{"compound": "Br9Os2Rb3", "space_group": "P63/mmc", "method": "hybrid DFT (HSE06)", "theoretical bandgap energy [eV]": 1.57}
{"compound": "C10H10Ag3N3O12S2", "space_group": "Pc", "method": "r2SCAN+rVV10", "hull distance [meV atom⁻¹]": 316, "cohesion energy [eV per atom]": 4.61, "density ρ [g/cm³]": 2.96}
{"compound": "(101)-oriented BiKMg surface", "space_group": "Pnma", "method": "DFT (r2SCAN)", "surface energy σ [J m⁻²]": 0.30}
{"compound": "MgRh2Y2", "space_group": "Immm", "method": "DFT (r2SCAN)", "absorption cross section per unit volume of a small sphere in water from 400 to 700 nm [μm²/μm³]": 16, "absorption cross section per unit volume of a small sphere in water from 700 to 1350 nm [μm²/μm³]": 6.7}